DFT results

ordered Mg0.5Zn1.5PtSi (P3m1) by r2SCAN meta-GGA -> ε_2 at 3 eV excluding the intraband (Drude) term 13, ε_2 at 5 eV excluding the intraband (Drude) term 8.9
copper containing dissolved technetium at 550 kelvin by r2SCAN meta-GGA -> free energy of grain boundary segregation -0.297 eV, segregation energy at the most favorable site -0.410 eV, solute relaxation volume 4.33 Å³
WGe2 (Pnma) by PBEsol + SOC -> plasma energy ħω_p 1.5 eV, v_F,rms 0.31 ×10⁶ m/s, N(E_F) for both spins 0.15 per eV per atom, electron-phonon coupling strength 0.10, λ_tr 0.10, phonon energy ħω where cumulative λ_tr(ω) reaches λ_tr/2 22 meV
BaAu2SiS4 (I222) by r²SCAN+rVV10 -> elastic shear modulus 12.6 GPa, E-modulus 34.0 GPa, negative ratio of transverse to axial strain 0.35, mass density 5.95 g/cm^3, bulk modulus 36.7 GPa, universal anisotropy factor A_U 2.2